Simulation summary

Compound	Space group	Theory	Result
rubidium barium strontium chloride (Rb$_2$BaSrCl$_6$)	P2$_1$/c	r2SCAN+rVV10	main component V$_{zz}$ of the EFG tensor at Rb -2.31 ×10²¹ V/m²; electric field gradient asymmetry η at the rubidium nucleus 0.84; magnitude of the Rb quadrupole coupling constant 7.47 MHz; max. NQR freq. (Rb) 4.15 MHz; main component V$_{zz}$ of the EFG tensor at Ba -1.76 ×10²¹ V/m²; electric field gradient asymmetry η at the barium nucleus 0.26
NaTbP$_2$S$_6$	P$\bar{1}$	DFT (r2SCAN)	u$_{rms}$(P) along a at 298 K 0.106 Å; rms displacement of P along the b axis at 298 K 0.103 Å; u$_{rms}$ of P along c at 298 K 0.095 Å; u$_{rms}$(S) along a at 298 K 0.127 Å; rms displacement of S along the b axis at 298 K 0.119 Å; u$_{rms}$ of S along c at 298 K 0.115 Å